First-principles data

Task: estimate the r²SCANh result for Ag15MgSiP15N32 in P1.
Answer: cell volume V 700.8 Å³, number of atoms in the cell 64 and volume per atom 10.95 Å³